DFT results

## Co7Ga (space group #225)
DFT (r2SCAN) results
volume magnetization μ_0M: 1.56 T
electron spin polarisation at ε_F: -69 %

## Ca2TaWO6 (space group #146)
r²SCAN+U results
valence-band separation E_v1 − E_v2 within the VBM spin channel: 0.01 eV

## BiCuW2O8 (space group #2)
r²SCAN shifted to the HSE06 gap + spin-orbit coupling results
long-wavelength index of refraction: 2.43
optical dielectric constant: 5.88
refractive index n (λ = 589 nm): 2.75
zero-frequency electronic birefringence Δn(0): 0.373
optical birefringence at 589 nm: 0.641
threshold energy for direct absorption of 1 per micrometer: 2.04 eV

## kesterite-type Cu2ZnGeTe4(001)/cubic AlP(100)
r²SCAN+rVV10 results
work of separation per unit area: 1.24 J/m2
smallest cross-interface atomic separation: 2.22 Å

## Y4MgAl12 (space group #229)
DFT (r2SCAN) results
Y-4d N(E_F) per eV per Y atom: 0.65
Al-3p N(E_F) per eV per Al atom: 0.31

## ordered Cs0.125Rb0.375K0.5I (space group #166)
r²SCAN+rVV10 results
energy above hull (E_hull): 10 meV per atom
atomisation energy per atom: 2.86 eV/atom
crystal density: 3.47 g/cm³
formation energy with SOC: -1.689 eV/atom

## VCo15Ni4 (space group P4/mmm)
DFT (r2SCAN) results
3d orbital population per V atom (occupied states): 3.9
occupied V 3d band centre relative to E_F: -2.73 eV
3d orbital population per Co atom (occupied states): 7.7
occupied Co 3d band centre relative to E_F: -2.94 eV
3d orbital population per Ni atom (occupied states): 8.8
occupied Ni 3d band centre relative to E_F: -2.36 eV

## BiInS2 (space group #12)
r²SCAN+rVV10 results
onset of interband transitions: 0.64 eV
absorptance averaged over the solar spectrum in the opaque limit: 66 %
VLT (10 nm film): 44 %
hyperbolic bandwidth: 0.00 eV
mean ε2 over 800–2500 nm (interband only, no Drude term): 1.8

## La2Pt3AuZn4 (space group P-4m2)
DFT (r2SCAN) results
ω_p: 4.58 eV
r.m.s. Fermi speed: 5.59 ×10⁵ m/s
ρ·λ: 13.7 ×10⁻¹⁶ Ω m²
lowest Drude plasma frequency: 3.52 eV
maximum plasma frequency: 5.02 eV
ρ × λ (best axis): 11.0 ×10⁻¹⁶ Ω m²

## barium oxide (BaO) (space group #194)
r²SCAN+rVV10 results
5p orbital population per Ba atom (occupied states): 6.0
band center ε_5p − E_VBM of occupied Ba states: -10.96 eV
2p orbital population per O atom (occupied states): 5.4
band center ε_2p − E_VBM of occupied O states: -1.02 eV

## KFeNpN3 (space group P-1)
DFT (r2SCAN) results
Fe-site μ_spin magnitude (incl. SOC): 2.45 μB
Np-site μ_spin magnitude (incl. SOC): 1.55 μB

## InGaMgO4 (space group #160)
DFT (PBEsol) results
remark: doubtful
orientationally averaged effective hole mass (harmonic average): 2.822 m0

## C24H26Cd2N4O10 (-111) surface (space group #2), H termination above 2 H, from the bulk band edges
hybrid DFT (HSE06) results
valence band maximum below the vacuum level: 6.8 eV

## calcium pyroniobate (Ca2Nb2O7) (space group #12), p-type transport
r²SCAN + spin-orbit coupling results
Seebeck coefficient S at T = 300 K and doping concentration 1e+18 cm⁻³: 741 μV/K
Seebeck coefficient S at T = 300 K and doping concentration 1e+19 cm⁻³: 543 μV/K
Seebeck coefficient S at T = 300 K and doping concentration 1e+20 cm⁻³: 349 μV/K
Seebeck coefficient S at T = 300 K and doping concentration 1e+21 cm⁻³: 171 μV/K

## Sc6BS5 (space group #12)
DFT (r2SCAN) results
imaginary part of the dielectric constant due to interband transitions at 0.5 eV: 13
imaginary part of the dielectric constant due to interband transitions at 0.75 eV: 9.3
imaginary part of the dielectric constant due to interband transitions at 1 eV: 5.6
imaginary part of the dielectric constant due to interband transitions at 1.25 eV: 3.2
imaginary part of the dielectric constant due to interband transitions at 1.5 eV: 2.6
imaginary part of the dielectric constant due to interband transitions at 2 eV: 7.2

## ScIr2O6 (space group P21/m)
DFT (r2SCAN) results
remark: the magnetic order is undecided
largest site-resolved magnetic moment: 0.20 μB
volume magnetization μ_0M: 0.00 T
E(lowest non-FM order) − E(FM): -1 meV per magnetic atom